* BaSnO3(110) [Pm-3m] on top of SiB3(110) [Imma]: r²SCAN+rVV10 work of separation 2.71 J m⁻², d_min (film–substrate) 1.41 Å, interface dipole potential step ΔV -0.675 eV
* Na4SiO4 (P-1): r2SCAN elastic modulus c45 -0.2 GPa, elastic modulus c46 4.2 GPa, elastic modulus c56 -1.1 GPa
* MgAuAs (F-43m): r2SCAN wavelength of the reflectance dip 580 nm, reflectance at the local minimum of the reflection spectrum 34 %
* wurtzite GaN (P63mc), +3% biaxial strain in the (10-10) plane: PBE0 lowest ω_opt(Γ) (< 0 if imaginary) 143.7 cm-1
* monoclinic AlIn3Mg2O8 (C2/m, no. 12): r2SCAN high-frequency relative permittivity 3.78, lowest zone-center optical phonon frequency 132 cm-1, maximum zone-center phonon frequency with LO-TO splitting 722 cm-1, mean wavenumber of the polar vibrational modes 282 cm-1
* V2MoO8(010) [Cmm2] on top of BaTiO3(110) [P4mm]: r²SCAN+rVV10 d_min (film–substrate) 1.79 Å
* cubic Mg23Sr6 (Fm-3m, no. 225): r2SCAN formation energy relative to the convex hull 0.0 meV/atom, energy of cohesion 1.81 eV atom⁻¹, mass density 2.18 g/cm³
* tetragonal AgRu2La5 (I4/mcm, no. 140): r2SCAN electric field gradient (EFG) V_zz at ruthenium nuclei -3.28 ×10²¹ V/m², quadrupole asymmetry parameter for ruthenium 0.40, unsigned quadrupole coupling constant (QCC) of Ru 36.5 MHz, position of the highest-frequency peak in the ruthenium NQR spectrum 10.6 MHz, electric field gradient (EFG) V_zz at silver nuclei -4.79 ×10²¹ V/m², quadrupole asymmetry parameter for silver 0.00
* orthorhombic tantalum oxyphosphate (Pnma, no. 62): r²SCAN with independent particles and HSE06's gap Abbe number 29.2, spread in the absorption edge across light polarizations 0.60 eV, high-frequency dielectric constant ε_∞ in the independent-particle approximation 3.20, theoretical maximum solar cell efficiency for a film 500 nm thick 0.0 %, absorption coefficient at 589 nm 0.00 per μm
* YPt6Cu6 (Immm): r2SCAN average Bader charge of Y 1.89 e, average Bader charge of Pt -0.55 e, average Bader charge of Cu 0.23 e
* monoclinic C4H10ClF2N (P21/c, no. 14): r²SCAN+rVV10 unsigned quadrupole coupling constant (QCC) of Cl 5.82 MHz, position of the highest-frequency peak in the chlorine NQR spectrum 3.15 MHz
* rock-salt tin telluride (Fm-3m, no. 225): r²SCAN+rVV10 mass density 6.46 g/cm³, decomposition energy ΔE_d (compound minus competing phases) -39 meV/atom, energy of cohesion 3.27 eV atom⁻¹, density of states at the Fermi energy 0.00 per eV per atom; vs lab value: density 6.45 g/cm³ (cubic), cohesive energy 568 kJ/mol (heats of formation)
* Na2PtF6 (P321), electrons: r²SCAN + SOC (remark: The electrons are so heavy that they may hop rather than move in bands, which the calculation assumes) Seebeck coefficient (1e+18 cm⁻³ doping, 900 K) -885 uV/K, Seebeck coefficient (1e+19 cm⁻³ doping, 900 K) -686 uV/K, Seebeck coefficient (1e+20 cm⁻³ doping, 900 K) -488 uV/K, Seebeck coefficient (1e+21 cm⁻³ doping, 900 K) -287 uV/K
* Pt3Nb on amorphous Al2O3: r²SCAN with HSE06 band edges (remark: a learned potential made the glass; doubtful) p-type barrier height 3.47 eV
* tetragonal LaTeCl (P4/nmm, no. 129), electron transport: r²SCAN + SOC (remark: The undoped crystal's own electrons and holes change the coefficient by 10 μV/K or more up to 10¹⁸ per cm³ at 900 K, and the second set's often at heavier doping and lower temperature too. Those values hang on the gap, and on giving electrons and holes the same relaxation time. r2SCAN usually makes a gap too narrow. HSE06 gives these bands a gap of 0.89 eV) Seebeck coefficient (1e+18 cm⁻³ doping, 300 K) -396 uV/K, Seebeck coefficient (1e+19 cm⁻³ doping, 300 K) -206 uV/K, Seebeck coefficient (1e+20 cm⁻³ doping, 300 K) -65 uV/K
* hexagonal GaPtCa (P-6m2, no. 187): r²SCAN+SOC density of states within about 0.4 eV of the Fermi energy 0.525 states/eV per atom